First-principles data

According to BEEF-vdW, hexagonal GaPtZr (P6₃/mmc, #194) has a volume of the unit cell of 105.2 Å³, a number of atoms in the cell of 6 and a volume per atom of 17.54 Å³.
At the PET-OMAD-S (machine-learned potential) level, rhombohedral Mg₃O₈V₂ (R-3m, #166) shows a conventional cell volume (hexagonal axes) of 434.5 Å³ and a number of atoms in the cell of 39.
According to r2SCAN, tetragonal InPPd₂Zr₂ (I-42d, #122) has a cell volume of 476.4 Å³ and a number of formula units Z of 4.
According to PBEsol, monoclinic C₃SSe₂Y₆ (C2/m, #12) has a unit cell volume (Z = 2) of 459.0 Å³.
According to RPBE, cubic AlO₂Tl (Fd-3m, #227) has a unit cell volume of 546.4 Å³ and a number of atoms in the cell of 32.
At the PET-OMat-S (machine-learned potential) level, trigonal C₈Nb₅Ta₃ (P3m1, #156) shows a cell volume of 187.2 Å³ and a number of formula units Z of 1.
At the EAM (force field) level, monoclinic Mo₂TaW₂ (Cm, #8) shows a volume of the unit cell of 161.9 Å³ and a number of atoms in the cell of 10.
At the PBEsol level, CaNbO3 (Pnma) shows a unit-cell volume of 241.2 Å³ and a number of atoms in the cell of 20.
At the PBEsol level, Cd3HgTe4 (R3m) shows a volume of the conventional unit cell (hexagonal axes) of 827.3 Å³ and a number of atoms in the cell of 24.
At the r²SCAN+rVV10 level, monoclinic Ag₅SbTe₆ (C2/m, #12) shows a unit cell volume of 608.2 Å³, a number of atoms in the cell of 24 and a volume per atom of 25.34 Å³.
According to r²SCAN+rVV10, trigonal In₂NTi₂ (P-3m1, #164) has a unit cell volume of 80.80 Å³ and a number of formula units Z of 1.
According to LDA, chalcopyrite CuGaSe₂ has a unit cell volume (Z = 4) of 335.5 Å³ and a volume per atom of 20.97 Å³.
According to PBEsol, tetragonal Au₂MoNi (P4mm, #99) has a unit-cell volume of 59.26 Å³ and a number of formula units Z of 1.
According to optB88-vdW, trigonal CGe₂Sn₃ (P3m1, #156) has a volume of the conventional unit cell (6 atoms) of 147.7 Å³.
At the PET-OMat-S (machine-learned potential) level, hexagonal Cu₃La (P6₃/mmc, #194) shows a unit cell volume of 151.1 Å³ and a number of formula units Z of 2.
According to EAM (force field), CoPt2Ni (P4/mmm) has a unit-cell volume of 50.99 Å³ and a number of atoms in the cell of 4.